{"compound": "ordered Sn0.75Ge0.25O2", "space_group": "Immm", "system": "electrons in the conduction band", "method": "PBEsol on HSE06 bands", "m*_DOS (all valleys, 300 K) [m_0]": 0.24, "band-edge effective density of states at room temperature [×10¹⁹ per cm³]": 0.29, "modelled thermopower at room temperature for a carrier density of 1 × 10¹⁸ cm⁻³ [μV/K]": -260, "modeled (S²σ)_max at room temperature [μW/(cm K²)]": 4.3, "high-frequency dielectric constant ε∞": 4.10, "low-frequency dielectric constant ε(0)": 13.5}
{"compound": "wurtzite boron phosphide", "system": "electrons in the conduction band", "method": "PBEsol on HSE06 bands", "m*_DOS (all valleys, 300 K) [m_0]": 0.54, "band-edge effective density of states at room temperature [×10¹⁹ per cm³]": 1.0, "modelled thermopower at room temperature for a carrier density of 1 × 10¹⁸ cm⁻³ [μV/K]": -360, "modeled (S²σ)_max at room temperature [μW/(cm K²)]": 140, "high-frequency dielectric constant ε∞": 8.30, "low-frequency dielectric constant ε(0)": 8.4}